| crystal | space group | case | theory | remark | E_f [eV per atom] |
|---|---|---|---|---|---|
| Ba2Nd2Cu2Ti2O11 | #123 | - | r2SCAN+U | - | -2.96 |
| Cs3RbAu2Sb2 | Pm | - | r2SCAN+SOC | - | -0.62 |
| W3CrB4 | #38 | - | DFT (r2SCAN) | - | -0.39 |
| ordered In0.25Ga0.75S | #8 | - | DFT (LDA) | doubtful: it includes the strain energy of another functional's geometry | -0.72 |
| ordered Cd0.5Zn0.5Se | #156 | - | DFT (r2SCAN) | - | -0.78 |
| Sr2AuZn | Amm2 | - | DFT (LDA) | doubtful: it includes the strain energy of another functional's geometry | -0.47 |
| Hf2ZrSnS8 | #2 | P-1 configuration | SevenNet-l3i5+D3(BJ) (machine-learned potential) | - | -1.38 |
| Cu2HgSiTe3Se | Cm | - | DFT (r2SCAN) | - | -0.19 |